According to r2SCAN, Ac<sub>3</sub>Ca<sub>2</sub>N<sub>6</sub>Np [P-1] has a formation energy relative to the convex hull of 80 meV per atom, an E<sub>coh</sub> of 5.28 eV per atom, a D<sub>calc</sub> of 8.34 g/cm3 and a DFT+SOC formation energy of -1.309 eV per atom.
At the WC level, AgCd<sub>2</sub>Ge<sub>2</sub>Li<sub>3</sub>Se<sub>6</sub>Te<sub>2</sub> [P1] (remark: doubtful: it includes the strain energy of another functional's geometry) shows a formation energy of -0.52 eV per atom.